C2HoMo (Pnma); r2SCAN; volume-normalized absorption cross section of a small nanosphere in water (400–700 nm): 14 μm²/μm³; volume-normalized absorption cross section of a small nanosphere in water (700–1350 nm): 5.8 μm²/μm³
LiScPdIn (F-43m); r2SCAN; volume-normalized absorption cross section of a small nanosphere in water (400–700 nm): 13 μm²/μm³; volume-normalized absorption cross section of a small nanosphere in water (700–1350 nm): 8.1 μm²/μm³
Ti5Ru6Sb (Immm); r2SCAN; volume-normalized absorption cross section of a small nanosphere in water (400–700 nm): 6.8 μm²/μm³; volume-normalized absorption cross section of a small nanosphere in water (700–1350 nm): 1.9 μm²/μm³
BaPdSr2 (Cmcm); r2SCAN+rVV10; volume-normalized absorption cross section of a small nanosphere in water (400–700 nm): 40 μm²/μm³; volume-normalized absorption cross section of a small nanosphere in water (700–1350 nm): 7.6 μm²/μm³